DFT (r2SCAN) run on SrMg2CrN4 (Pmn21) finished: vibrational free energy (50 K) = 74 meV/atom, vibrational free energy (100 K) = 73 meV/atom, vibrational free energy (200 K) = 65 meV/atom, vibrational free energy (298 K) = 50 meV/atom, vibrational free energy (600 K) = -29 meV/atom, vibrational free energy (1000 K) = -189 meV/atom
DFT (r2SCAN) run on Mg3Ir3Si8 (F-43m) finished: vibrational free energy (50 K) = 46 meV/atom, vibrational free energy (100 K) = 44 meV/atom, vibrational free energy (200 K) = 32 meV/atom, vibrational free energy (298 K) = 10 meV/atom, vibrational free energy (600 K) = -96 meV/atom, vibrational free energy (1000 K) = -294 meV/atom
DFT (r2SCAN) run on ZnMoO4 (P21/c) finished: vibrational free energy (50 K) = 69 meV/atom, vibrational free energy (100 K) = 66 meV/atom, vibrational free energy (200 K) = 55 meV/atom, vibrational free energy (298 K) = 35 meV/atom, vibrational free energy (600 K) = -60 meV/atom, vibrational free energy (1000 K) = -240 meV/atom
r2SCAN+rVV10 run on Ba2LaMnSe5 (Cmc21) finished: vibrational free energy (50 K) = 20 meV/atom, vibrational free energy (100 K) = 13 meV/atom, vibrational free energy (200 K) = -15 meV/atom, vibrational free energy (298 K) = -54 meV/atom, vibrational free energy (600 K) = -219 meV/atom, vibrational free energy (1000 K) = -498 meV/atom
r2SCAN+rVV10 run on LaCuSe2 (P21/c) finished: vibrational free energy (50 K) = 22 meV/atom, vibrational free energy (100 K) = 16 meV/atom, vibrational free energy (200 K) = -10 meV/atom, vibrational free energy (298 K) = -48 meV/atom, vibrational free energy (600 K) = -207 meV/atom, vibrational free energy (1000 K) = -478 meV/atom
DFT (r2SCAN) run on Ba2ScAsO6 (Fm-3m) finished: vibrational free energy (50 K) = 60 meV/atom, vibrational free energy (100 K) = 59 meV/atom, vibrational free energy (200 K) = 50 meV/atom, vibrational free energy (298 K) = 33 meV/atom, vibrational free energy (600 K) = -57 meV/atom, vibrational free energy (1000 K) = -232 meV/atom
r2SCAN+rVV10 run on Sr2HfS4 (Pbam) finished: vibrational free energy (50 K) = 34 meV/atom, vibrational free energy (100 K) = 30 meV/atom, vibrational free energy (200 K) = 12 meV/atom, vibrational free energy (298 K) = -17 meV/atom, vibrational free energy (600 K) = -147 meV/atom, vibrational free energy (1000 K) = -379 meV/atom
r2SCAN+U run on ZnMnTi2O6 (R3) finished: vibrational free energy (50 K) = 67 meV/atom, vibrational free energy (100 K) = 66 meV/atom, vibrational free energy (200 K) = 58 meV/atom, vibrational free energy (298 K) = 43 meV/atom, vibrational free energy (600 K) = -40 meV/atom, vibrational free energy (1000 K) = -204 meV/atom
DFT (r2SCAN) run on Fe3Co4Al (P4/mmm) finished: vibrational free energy (50 K) = 46 meV/atom, vibrational free energy (100 K) = 44 meV/atom, vibrational free energy (200 K) = 34 meV/atom, vibrational free energy (298 K) = 15 meV/atom, vibrational free energy (600 K) = -86 meV/atom, vibrational free energy (1000 K) = -278 meV/atom
r2SCAN+rVV10 run on C8H10N4NiO6S2 (P-1) finished: vibrational free energy (50 K) = 185 meV/atom, vibrational free energy (100 K) = 184 meV/atom, vibrational free energy (200 K) = 179 meV/atom, vibrational free energy (298 K) = 169 meV/atom, vibrational free energy (600 K) = 118 meV/atom, vibrational free energy (1000 K) = 11 meV/atom
DFT (r2SCAN) run on GdVO4 (P4/nbm) finished: vibrational free energy (50 K) = 70 meV/atom, vibrational free energy (100 K) = 68 meV/atom, vibrational free energy (200 K) = 59 meV/atom, vibrational free energy (298 K) = 43 meV/atom, vibrational free energy (600 K) = -43 meV/atom, vibrational free energy (1000 K) = -211 meV/atom
r2SCAN+U run on BaNi(SeO3)2 (C2/c) finished: vibrational free energy (50 K) = 62 meV/atom, vibrational free energy (100 K) = 59 meV/atom, vibrational free energy (200 K) = 45 meV/atom, vibrational free energy (298 K) = 23 meV/atom, vibrational free energy (600 K) = -81 meV/atom, vibrational free energy (1000 K) = -274 meV/atom
DFT (r2SCAN) run on Li4NH (I41/a) finished: vibrational free energy (50 K) = 88 meV/atom, vibrational free energy (100 K) = 87 meV/atom, vibrational free energy (200 K) = 83 meV/atom, vibrational free energy (298 K) = 72 meV/atom, vibrational free energy (600 K) = 9 meV/atom, vibrational free energy (1000 K) = -127 meV/atom
DFT (r2SCAN) run on MgH2Se2O8 (P21/c) finished: vibrational free energy (50 K) = 112 meV/atom, vibrational free energy (100 K) = 110 meV/atom, vibrational free energy (200 K) = 101 meV/atom, vibrational free energy (298 K) = 86 meV/atom, vibrational free energy (600 K) = 10 meV/atom, vibrational free energy (1000 K) = -141 meV/atom
DFT (r2SCAN) run on HfSiO4 (I41/amd) finished: vibrational free energy (50 K) = 88 meV/atom, vibrational free energy (100 K) = 87 meV/atom, vibrational free energy (200 K) = 81 meV/atom, vibrational free energy (298 K) = 68 meV/atom, vibrational free energy (600 K) = -2 meV/atom, vibrational free energy (1000 K) = -147 meV/atom
r2SCAN+rVV10 run on SnTeSe4 (P2/m) finished: vibrational free energy (50 K) = 22 meV/atom, vibrational free energy (100 K) = 16 meV/atom, vibrational free energy (200 K) = -10 meV/atom, vibrational free energy (298 K) = -48 meV/atom, vibrational free energy (600 K) = -207 meV/atom, vibrational free energy (1000 K) = -478 meV/atom
DFT (r2SCAN) run on Bi2SiO5 (Cmc21) finished: vibrational free energy (50 K) = 68 meV/atom, vibrational free energy (100 K) = 65 meV/atom, vibrational free energy (200 K) = 53 meV/atom, vibrational free energy (298 K) = 33 meV/atom, vibrational free energy (600 K) = -64 meV/atom, vibrational free energy (1000 K) = -246 meV/atom
r2SCAN+U run on SrMn(SO4)2 (R-3) finished: vibrational free energy (50 K) = 88 meV/atom, vibrational free energy (100 K) = 86 meV/atom, vibrational free energy (200 K) = 76 meV/atom, vibrational free energy (298 K) = 59 meV/atom, vibrational free energy (600 K) = -24 meV/atom, vibrational free energy (1000 K) = -186 meV/atom
r2SCAN+U run on Ag2FeScO4 (P-3m1) finished: vibrational free energy (50 K) = 57 meV/atom, vibrational free energy (100 K) = 54 meV/atom, vibrational free energy (200 K) = 42 meV/atom, vibrational free energy (298 K) = 22 meV/atom, vibrational free energy (600 K) = -78 meV/atom, vibrational free energy (1000 K) = -267 meV/atom
DFT (r2SCAN) run on Zr2Ni2AlBi (I-42d) finished: vibrational free energy (50 K) = 35 meV/atom, vibrational free energy (100 K) = 32 meV/atom, vibrational free energy (200 K) = 16 meV/atom, vibrational free energy (298 K) = -11 meV/atom, vibrational free energy (600 K) = -135 meV/atom, vibrational free energy (1000 K) = -359 meV/atom
r2SCAN+U run on SrLaMnTaO6 (Pc) finished: vibrational free energy (50 K) = 56 meV/atom, vibrational free energy (100 K) = 53 meV/atom, vibrational free energy (200 K) = 42 meV/atom, vibrational free energy (298 K) = 22 meV/atom, vibrational free energy (600 K) = -78 meV/atom, vibrational free energy (1000 K) = -268 meV/atom
DFT (r2SCAN) run on RuAl6 (Cmcm) finished: vibrational free energy (50 K) = 45 meV/atom, vibrational free energy (100 K) = 43 meV/atom, vibrational free energy (200 K) = 31 meV/atom, vibrational free energy (298 K) = 9 meV/atom, vibrational free energy (600 K) = -98 meV/atom, vibrational free energy (1000 K) = -298 meV/atom
DFT (r2SCAN) run on Ba3Mo2O9 (R-3c) finished: vibrational free energy (50 K) = 59 meV/atom, vibrational free energy (100 K) = 56 meV/atom, vibrational free energy (200 K) = 41 meV/atom, vibrational free energy (298 K) = 19 meV/atom, vibrational free energy (600 K) = -87 meV/atom, vibrational free energy (1000 K) = -283 meV/atom
r2SCAN+U run on Ba3Hf2VO9 (C2/m) finished: vibrational free energy (50 K) = 55 meV/atom, vibrational free energy (100 K) = 52 meV/atom, vibrational free energy (200 K) = 41 meV/atom, vibrational free energy (298 K) = 20 meV/atom, vibrational free energy (600 K) = -81 meV/atom, vibrational free energy (1000 K) = -271 meV/atom
r2SCAN+rVV10 run on sylvite (KCl) finished: vibrational free energy (50 K) = 22 meV/atom, vibrational free energy (100 K) = 17 meV/atom, vibrational free energy (200 K) = -8 meV/atom, vibrational free energy (298 K) = -44 meV/atom, vibrational free energy (600 K) = -199 meV/atom, vibrational free energy (1000 K) = -464 meV/atom
r2SCAN+rVV10 run on Cu2CdSnTe2Se2 (Fmm2) finished: vibrational free energy (50 K) = 22 meV/atom, vibrational free energy (100 K) = 15 meV/atom, vibrational free energy (200 K) = -12 meV/atom, vibrational free energy (298 K) = -50 meV/atom, vibrational free energy (600 K) = -212 meV/atom, vibrational free energy (1000 K) = -486 meV/atom
r2SCAN+U run on Ba3CaMo2O9 (C2) finished: vibrational free energy (50 K) = 55 meV/atom, vibrational free energy (100 K) = 52 meV/atom, vibrational free energy (200 K) = 39 meV/atom, vibrational free energy (298 K) = 18 meV/atom, vibrational free energy (600 K) = -87 meV/atom, vibrational free energy (1000 K) = -282 meV/atom
r2SCAN+rVV10 run on KAgTe (P63/mmc) finished: vibrational free energy (50 K) = 16 meV/atom, vibrational free energy (100 K) = 8 meV/atom, vibrational free energy (200 K) = -24 meV/atom, vibrational free energy (298 K) = -67 meV/atom, vibrational free energy (600 K) = -245 meV/atom, vibrational free energy (1000 K) = -541 meV/atom
DFT (r2SCAN) run on Ni3AuSi6 (R-3m) finished: vibrational free energy (50 K) = 49 meV/atom, vibrational free energy (100 K) = 47 meV/atom, vibrational free energy (200 K) = 35 meV/atom, vibrational free energy (298 K) = 15 meV/atom, vibrational free energy (600 K) = -88 meV/atom, vibrational free energy (1000 K) = -282 meV/atom
r2SCAN+rVV10 run on SrGa2Te2Se2 (Cccm) finished: vibrational free energy (50 K) = 23 meV/atom, vibrational free energy (100 K) = 17 meV/atom, vibrational free energy (200 K) = -9 meV/atom, vibrational free energy (298 K) = -46 meV/atom, vibrational free energy (600 K) = -204 meV/atom, vibrational free energy (1000 K) = -472 meV/atom
DFT (r2SCAN) run on Al2TeS4 (I4/m) finished: vibrational free energy (50 K) = 46 meV/atom, vibrational free energy (100 K) = 43 meV/atom, vibrational free energy (200 K) = 28 meV/atom, vibrational free energy (298 K) = 4 meV/atom, vibrational free energy (600 K) = -109 meV/atom, vibrational free energy (1000 K) = -317 meV/atom
DFT (r2SCAN) run on CaNbF6 (C2/m) finished: vibrational free energy (50 K) = 44 meV/atom, vibrational free energy (100 K) = 40 meV/atom, vibrational free energy (200 K) = 23 meV/atom, vibrational free energy (600 K) = -126 meV/atom, vibrational free energy (1000 K) = -345 meV/atom